Simulation summary

orthorhombic BaNb₂O₄ (space group Pmmn) | r²SCAN+rVV10 | atomic volume: 14.2 Å³/atom
tetragonal PdPtNi₂Ge₂ (space group P4mm), 1/1 SL | r²SCAN | atomic volume: 13.5 Å³/atom
tetragonal Zn₃CoN (space group P4/mmm), -2% [001] uniaxial strain | SCAN+rVV10 | atomic volume: 12.2 Å³/atom
tetragonal CdHgZnTe₃ (space group I4mm), P = 1 GPa | vdW-DF-C09 | atomic volume: 25.8 Å³/atom